Computed values

crystal & space group & system & functional & remark & result \\
\hline
Hg$_{3}$SnPb$_{2}$As$_{3}$Sb$_{3}$ & Cm, no. 8 & - & SG4 & - & E$_{f}$ 0.15 eV per atom \\
NaSn(C$_{2}$O$_{4}$)F·H$_{2}$O & P$\bar{1}$, no. 2 & - & r2SCAN+rVV10 & - & u$_{rms}$(O) along a at 298 K 0.128 Å; root mean square displacement (RMSD) of O along the crystallographic b axis at 298 K 0.183 Å; root mean square atomic displacement (O, ∥ c, 298 K) 0.133 Å; u$_{rms}$(F) along a at 298 K 0.166 Å; root mean square displacement (RMSD) of F along the crystallographic b axis at 298 K 0.145 Å; root mean square atomic displacement (F, ∥ c, 298 K) 0.131 Å \\
ZnV$_{3}$O$_{8}$ & Iba2, no. 45 & (110) face, O termination above O and 2 O, from the bulk band edges & r2SCAN+U & - & surface electron affinity (EA) 4.81 eV \\
monolayer InSe on Ti(0001) & - & - & r2SCAN+rVV10 & the sheet didn't stay whole & ideal work of separation (unrelaxed) 5.050 J m-2; interlayer spacing at the contact 1.902 Å; WF of the contact 4.602 eV; change in E$_{vac}$ after adding the 2D layer 0.554 eV \\